Simulation summary

Task: estimate the DFT-r2SCAN result for HfAu9 (C2/m).
Answer: intensity reflection coefficient at 450 nm 56 %, intensity reflection coefficient at 550 nm 58 %, intensity reflection coefficient at 633 nm 63 % and intensity reflection coefficient at 650 nm 64 %

Q: What does DFT-r2SCAN give for MgY4 (I4/mmm, tetragonal)?
A: The intensity reflection coefficient at 450 nm is 54 %, the intensity reflection coefficient at 550 nm is 51 %, the intensity reflection coefficient at 633 nm is 47 % and the intensity reflection coefficient at 650 nm is 46 %.

Q: What does r2SCAN+rVV10 give for PtLaSr (Pmmn, orthorhombic)?
A: The intensity reflection coefficient at 450 nm is 35 %, the intensity reflection coefficient at 550 nm is 59 %, the intensity reflection coefficient at 633 nm is 59 % and the intensity reflection coefficient at 650 nm is 59 %.

Task: estimate the DFT-r2SCAN result for NiSnAs (Pmn21).
Answer: intensity reflection coefficient at 450 nm 59 %, intensity reflection coefficient at 550 nm 60 %, intensity reflection coefficient at 633 nm 61 % and intensity reflection coefficient at 650 nm 60 %

Task: estimate the DFT-r2SCAN result for RuCaN3 (P2/m, monoclinic).
Answer: intensity reflection coefficient at 450 nm 51 %, intensity reflection coefficient at 550 nm 55 %, intensity reflection coefficient at 633 nm 58 % and intensity reflection coefficient at 650 nm 57 %

Q: What does DFT-r2SCAN give for LaY2Ir9 (R-3m)?
A: The intensity reflection coefficient at 450 nm is 59 %, the intensity reflection coefficient at 550 nm is 65 %, the intensity reflection coefficient at 633 nm is 67 % and the intensity reflection coefficient at 650 nm is 68 %.

Q: What does DFT-r2SCAN give for Al3Nb2Hf2 (P6/mmm, hexagonal)?
A: The intensity reflection coefficient at 450 nm is 56 %, the intensity reflection coefficient at 550 nm is 63 %, the intensity reflection coefficient at 633 nm is 62 % and the intensity reflection coefficient at 650 nm is 62 %.

Q: What does r2SCAN+rVV10 give for BiPt2Sr2 (C2/c, monoclinic)?
A: The intensity reflection coefficient at 450 nm is 42 %, the intensity reflection coefficient at 550 nm is 46 %, the intensity reflection coefficient at 633 nm is 46 % and the intensity reflection coefficient at 650 nm is 44 %.

Task: estimate the DFT-r2SCAN result for GaPtMg (P63/mmc, hexagonal).
Answer: intensity reflection coefficient at 450 nm 41 %, intensity reflection coefficient at 550 nm 71 %, intensity reflection coefficient at 633 nm 76 % and intensity reflection coefficient at 650 nm 78 %

Q: What does DFT-r2SCAN give for Ga6Au8Ag (R-3, rhombohedral)?
A: The intensity reflection coefficient at 450 nm is 71 %, the intensity reflection coefficient at 550 nm is 74 %, the intensity reflection coefficient at 633 nm is 80 % and the intensity reflection coefficient at 650 nm is 80 %.

Task: estimate the DFT-r2SCAN result for ZrRuRhIn (F-43m).
Answer: intensity reflection coefficient at 450 nm 48 %, intensity reflection coefficient at 550 nm 47 %, intensity reflection coefficient at 633 nm 50 % and intensity reflection coefficient at 650 nm 52 %

Task: estimate the DFT-r2SCAN result for Mg4IrPtGe2 (P-6m2).
Answer: intensity reflection coefficient at 450 nm 48 %, intensity reflection coefficient at 550 nm 49 %, intensity reflection coefficient at 633 nm 49 % and intensity reflection coefficient at 650 nm 48 %

Task: estimate the DFT-r2SCAN result for Sc6As2P3Se (C2/m, monoclinic).
Answer: intensity reflection coefficient at 450 nm 38 %, intensity reflection coefficient at 550 nm 39 %, intensity reflection coefficient at 633 nm 39 % and intensity reflection coefficient at 650 nm 38 %

Task: estimate the r2SCAN+rVV10 result for InHg2Br (Cmcm, orthorhombic).
Answer: intensity reflection coefficient at 450 nm 57 %, intensity reflection coefficient at 550 nm 57 %, intensity reflection coefficient at 633 nm 49 % and intensity reflection coefficient at 650 nm 47 %

Q: What does DFT-r2SCAN give for Hf6PdGa2 (P-62m)?
A: The intensity reflection coefficient at 450 nm is 54 %, the intensity reflection coefficient at 550 nm is 53 %, the intensity reflection coefficient at 633 nm is 51 % and the intensity reflection coefficient at 650 nm is 51 %.

Q: What does DFT-r2SCAN give for Ga4Ag3MgCa2 (P-4m2, tetragonal)?
A: The intensity reflection coefficient at 450 nm is 50 %, the intensity reflection coefficient at 550 nm is 69 %, the intensity reflection coefficient at 633 nm is 81 % and the intensity reflection coefficient at 650 nm is 81 %.

Task: estimate the r2SCAN+rVV10 result for IrCa2Sb2 (C2/m, monoclinic).
Answer: intensity reflection coefficient at 450 nm 41 %, intensity reflection coefficient at 550 nm 40 %, intensity reflection coefficient at 633 nm 36 % and intensity reflection coefficient at 650 nm 36 %

Q: What does DFT-r2SCAN give for ZnCuSc (P-62m, hexagonal)?
A: The intensity reflection coefficient at 450 nm is 51 %, the intensity reflection coefficient at 550 nm is 62 %, the intensity reflection coefficient at 633 nm is 52 % and the intensity reflection coefficient at 650 nm is 50 %.

Task: estimate the DFT-r2SCAN result for Pt4Pd4Nb (I4/mmm, tetragonal).
Answer: intensity reflection coefficient at 450 nm 68 %, intensity reflection coefficient at 550 nm 65 %, intensity reflection coefficient at 633 nm 63 % and intensity reflection coefficient at 650 nm 64 %

Task: estimate the DFT-r2SCAN result for SnZn2Ir4Zr (P4/mmm, tetragonal).
Answer: intensity reflection coefficient at 450 nm 53 %, intensity reflection coefficient at 550 nm 50 %, intensity reflection coefficient at 633 nm 52 % and intensity reflection coefficient at 650 nm 52 %

Q: What does DFT-r2SCAN give for IrCo (I41/amd, tetragonal)?
A: The intensity reflection coefficient at 450 nm is 72 %, the intensity reflection coefficient at 550 nm is 66 %, the intensity reflection coefficient at 633 nm is 64 % and the intensity reflection coefficient at 650 nm is 64 %.

Task: estimate the DFT-r2SCAN result for GaNi2Sc4Ge4 (C2/m, monoclinic).
Answer: intensity reflection coefficient at 450 nm 48 %, intensity reflection coefficient at 550 nm 50 %, intensity reflection coefficient at 633 nm 52 % and intensity reflection coefficient at 650 nm 51 %

Q: What does DFT-r2SCAN give for La2YAg2 (P21/m)?
A: The intensity reflection coefficient at 450 nm is 56 %, the intensity reflection coefficient at 550 nm is 63 %, the intensity reflection coefficient at 633 nm is 64 % and the intensity reflection coefficient at 650 nm is 64 %.

Q: What does r2SCAN+rVV10 give for RhLa4PTe2 (P2/m, monoclinic)?
A: The intensity reflection coefficient at 450 nm is 37 %, the intensity reflection coefficient at 550 nm is 37 %, the intensity reflection coefficient at 633 nm is 35 % and the intensity reflection coefficient at 650 nm is 35 %.